DFT results

compound  symmetry  method  small-sphere absorption in water over the 400–700 nm range [μm²/μm³]  small-sphere absorption in water over the 700–1350 nm range [μm²/μm³]
Ba2CaAu3Sn4  P-4m2, No. 115  r2SCAN meta-GGA  20  7.5